DFT results

Q: What does Boltzmann equation in PET-MAD, on a structure that the potential relaxed and DFT didn't give for Mg2SiO4 (Pnma) (temperature: 300)?
A: The share of the lattice thermal conductivity that is tunnelling between modes at 300 K by the Boltzmann equation in a learned potential is 5.02 %, the share of the heat-carrying phonons' scattering that is by four-phonon collisions at 300 K by the Boltzmann equation in a learned potential is 3.7 %, the free path beyond which half of the heat is carried at 300 K by the Boltzmann equation in a learned potential is 27.2 nm, the lattice thermal conductivity along a at 300 K by the Boltzmann equation in a learned potential is 12.59 W/(m K), the lattice thermal conductivity along b at 300 K by the Boltzmann equation in a learned potential is 5.93 W/(m K) and the lattice thermal conductivity along c at 300 K by the Boltzmann equation in a learned potential is 11.20 W/(m K).
Experiment gives it a thermal conductivity of 5.573 W/(m K) (forsterite) and a thermal conductivity of 3 W/(m K) (forsterite, ceramic, approximate typical value).

Q: What does Boltzmann equation in PET-MAD, on a structure that the potential relaxed and DFT didn't give for HfGeO4 (I41/amd) (temperature: 300)?
A: The share of the lattice thermal conductivity that is tunnelling between modes at 300 K by the Boltzmann equation in a learned potential is 2.00 %, the share of the heat-carrying phonons' scattering that is by four-phonon collisions at 300 K by the Boltzmann equation in a learned potential is 4.0 %, the free path beyond which half of the heat is carried at 300 K by the Boltzmann equation in a learned potential is 52.2 nm, the lattice thermal conductivity along a at 300 K by the Boltzmann equation in a learned potential is 12.53 W/(m K), the lattice thermal conductivity along b at 300 K by the Boltzmann equation in a learned potential is 12.53 W/(m K) and the lattice thermal conductivity along c at 300 K by the Boltzmann equation in a learned potential is 16.55 W/(m K).

Q: What does Boltzmann equation in PET-MAD, on a structure that the potential relaxed and DFT didn't give for CaPo (Fm-3m) (temperature: 300)?
A: The share of the lattice thermal conductivity that is tunnelling between modes at 300 K by the Boltzmann equation in a learned potential is 1.00 %, the share of the heat-carrying phonons' scattering that is by four-phonon collisions at 300 K by the Boltzmann equation in a learned potential is 13.0 %, the free path beyond which half of the heat is carried at 300 K by the Boltzmann equation in a learned potential is 56.8 nm, the lattice thermal conductivity along a at 300 K by the Boltzmann equation in a learned potential is 6.16 W/(m K), the lattice thermal conductivity along b at 300 K by the Boltzmann equation in a learned potential is 6.16 W/(m K) and the lattice thermal conductivity along c at 300 K by the Boltzmann equation in a learned potential is 6.16 W/(m K).

Task: estimate the Boltzmann equation in PET-MAD, on a structure that the potential relaxed and DFT didn't result for the thallium copper oxide TlCuO (P2₁/c) (temperature: 300).
Answer: share of the lattice thermal conductivity that is tunnelling between modes at 300 K by the Boltzmann equation in a learned potential 35.57 %, share of the heat-carrying phonons' scattering that is by four-phonon collisions at 300 K by the Boltzmann equation in a learned potential 14.7 %, free path beyond which half of the heat is carried at 300 K by the Boltzmann equation in a learned potential 5.0 nm, lattice thermal conductivity along a at 300 K by the Boltzmann equation in a learned potential 0.45 W/(m K), lattice thermal conductivity along b at 300 K by the Boltzmann equation in a learned potential 0.43 W/(m K) and lattice thermal conductivity along c at 300 K by the Boltzmann equation in a learned potential 0.43 W/(m K)

Task: estimate the Boltzmann equation in PET-MAD, on a structure that the potential relaxed and DFT didn't result for the zinc aluminum rhodium oxide ZnAlRhO₄ (P4₁22) (temperature: 300).
Answer: share of the lattice thermal conductivity that is tunnelling between modes at 300 K by the Boltzmann equation in a learned potential 1.40 %, share of the heat-carrying phonons' scattering that is by four-phonon collisions at 300 K by the Boltzmann equation in a learned potential 3.9 %, free path beyond which half of the heat is carried at 300 K by the Boltzmann equation in a learned potential 188.5 nm, lattice thermal conductivity along a at 300 K by the Boltzmann equation in a learned potential 29.82 W/(m K), lattice thermal conductivity along b at 300 K by the Boltzmann equation in a learned potential 29.82 W/(m K) and lattice thermal conductivity along c at 300 K by the Boltzmann equation in a learned potential 30.34 W/(m K)

Q: What does Boltzmann equation in PET-MAD, on a structure that the potential relaxed and DFT didn't give for GaAl₂Ge₄P₃ (R3m) (temperature: 300)?
A: The share of the lattice thermal conductivity that is tunnelling between modes at 300 K by the Boltzmann equation in a learned potential is 0.55 %, the share of the heat-carrying phonons' scattering that is by four-phonon collisions at 300 K by the Boltzmann equation in a learned potential is 8.9 %, the free path beyond which half of the heat is carried at 300 K by the Boltzmann equation in a learned potential is 132.2 nm, the lattice thermal conductivity along a at 300 K by the Boltzmann equation in a learned potential is 34.85 W/(m K), the lattice thermal conductivity along b at 300 K by the Boltzmann equation in a learned potential is 34.85 W/(m K) and the lattice thermal conductivity along c at 300 K by the Boltzmann equation in a learned potential is 16.20 W/(m K).

Task: estimate the Boltzmann equation in PET-OMat, on a structure that the potential relaxed and DFT didn't result for ZnTeO3 (Pbca) (temperature: 300).
Answer: share of the lattice thermal conductivity that is tunnelling between modes at 300 K by the Boltzmann equation in a learned potential 36.54 %, share of the heat-carrying phonons' scattering that is by four-phonon collisions at 300 K by the Boltzmann equation in a learned potential 15.9 %, free path beyond which half of the heat is carried at 300 K by the Boltzmann equation in a learned potential 7.5 nm, lattice thermal conductivity along a at 300 K by the Boltzmann equation in a learned potential 0.76 W/(m K), lattice thermal conductivity along b at 300 K by the Boltzmann equation in a learned potential 1.10 W/(m K) and lattice thermal conductivity along c at 300 K by the Boltzmann equation in a learned potential 1.18 W/(m K)

Task: estimate the Boltzmann equation in PET-MAD, on a structure that the potential relaxed and DFT didn't result for TaV₂PO₁₀ (P4/n) (temperature: 300).
Answer: share of the lattice thermal conductivity that is tunnelling between modes at 300 K by the Boltzmann equation in a learned potential 9.69 %, share of the heat-carrying phonons' scattering that is by four-phonon collisions at 300 K by the Boltzmann equation in a learned potential 9.7 %, free path beyond which half of the heat is carried at 300 K by the Boltzmann equation in a learned potential 21.3 nm, lattice thermal conductivity along a at 300 K by the Boltzmann equation in a learned potential 6.29 W/(m K), lattice thermal conductivity along b at 300 K by the Boltzmann equation in a learned potential 6.29 W/(m K) and lattice thermal conductivity along c at 300 K by the Boltzmann equation in a learned potential 1.99 W/(m K)

Task: estimate the Boltzmann equation in PET-MAD, on a structure that the potential relaxed and DFT didn't result for InGaTe₃Se₂ (P1) (temperature: 300).
Answer: share of the lattice thermal conductivity that is tunnelling between modes at 300 K by the Boltzmann equation in a learned potential 2.26 %, share of the heat-carrying phonons' scattering that is by four-phonon collisions at 300 K by the Boltzmann equation in a learned potential 10.9 %, free path beyond which half of the heat is carried at 300 K by the Boltzmann equation in a learned potential 44.9 nm, lattice thermal conductivity along a at 300 K by the Boltzmann equation in a learned potential 1.90 W/(m K), lattice thermal conductivity along b at 300 K by the Boltzmann equation in a learned potential 1.95 W/(m K) and lattice thermal conductivity along c at 300 K by the Boltzmann equation in a learned potential 2.65 W/(m K)

Task: estimate the Boltzmann equation in PET-MAD, on a structure that the potential relaxed and DFT didn't result for NaMgAlAs2 (P3m1) (temperature: 300).
Answer: share of the lattice thermal conductivity that is tunnelling between modes at 300 K by the Boltzmann equation in a learned potential 2.21 %, share of the heat-carrying phonons' scattering that is by four-phonon collisions at 300 K by the Boltzmann equation in a learned potential 12.1 %, free path beyond which half of the heat is carried at 300 K by the Boltzmann equation in a learned potential 18.7 nm, lattice thermal conductivity along a at 300 K by the Boltzmann equation in a learned potential 5.09 W/(m K), lattice thermal conductivity along b at 300 K by the Boltzmann equation in a learned potential 5.09 W/(m K) and lattice thermal conductivity along c at 300 K by the Boltzmann equation in a learned potential 1.09 W/(m K)

Task: estimate the Boltzmann equation in PET-MAD, on a structure that the potential relaxed and DFT didn't result for the rubidium barium antimonide RbBaSb (P-62m) (temperature: 300).
Answer: share of the lattice thermal conductivity that is tunnelling between modes at 300 K by the Boltzmann equation in a learned potential 12.00 %, share of the heat-carrying phonons' scattering that is by four-phonon collisions at 300 K by the Boltzmann equation in a learned potential 11.0 %, free path beyond which half of the heat is carried at 300 K by the Boltzmann equation in a learned potential 13.3 nm, lattice thermal conductivity along a at 300 K by the Boltzmann equation in a learned potential 0.80 W/(m K), lattice thermal conductivity along b at 300 K by the Boltzmann equation in a learned potential 0.80 W/(m K) and lattice thermal conductivity along c at 300 K by the Boltzmann equation in a learned potential 0.81 W/(m K)

Q: What does Boltzmann equation in PET-MAD, on a structure that the potential relaxed and DFT didn't give for Lu3AlB2TeO12 (R3) (temperature: 300)?
A: The share of the lattice thermal conductivity that is tunnelling between modes at 300 K by the Boltzmann equation in a learned potential is 3.30 %, the share of the heat-carrying phonons' scattering that is by four-phonon collisions at 300 K by the Boltzmann equation in a learned potential is 4.6 %, the free path beyond which half of the heat is carried at 300 K by the Boltzmann equation in a learned potential is 46.3 nm, the lattice thermal conductivity along a at 300 K by the Boltzmann equation in a learned potential is 7.56 W/(m K), the lattice thermal conductivity along b at 300 K by the Boltzmann equation in a learned potential is 7.56 W/(m K) and the lattice thermal conductivity along c at 300 K by the Boltzmann equation in a learned potential is 5.80 W/(m K).

Task: estimate the Boltzmann equation in PET-MAD, on a structure that the potential relaxed and DFT didn't result for the calcium palladium oxide CaPd₃O₄ (Pm-3n) (temperature: 300).
Answer: share of the lattice thermal conductivity that is tunnelling between modes at 300 K by the Boltzmann equation in a learned potential 4.00 %, share of the heat-carrying phonons' scattering that is by four-phonon collisions at 300 K by the Boltzmann equation in a learned potential 10.0 %, free path beyond which half of the heat is carried at 300 K by the Boltzmann equation in a learned potential 33.8 nm, lattice thermal conductivity along a at 300 K by the Boltzmann equation in a learned potential 11.14 W/(m K), lattice thermal conductivity along b at 300 K by the Boltzmann equation in a learned potential 11.14 W/(m K) and lattice thermal conductivity along c at 300 K by the Boltzmann equation in a learned potential 11.14 W/(m K)